Simulation summary

Mg2CrSbO6 in P21/m / HSE06 / computed minimum direct band gap: 3.63 eV / computed E_gap with SO coupling: 3.63 eV
Sr2TaO3N in Immm / HSE06 / computed minimum direct band gap: 1.84 eV / computed E_gap with SO coupling: 1.82 eV
CuAuVO5 in C2/m / r2SCAN+U / computed minimum direct band gap: 1.36 eV
Fr2RaU2O7 in I4/mmm / HSE06 / computed minimum direct band gap: 3.77 eV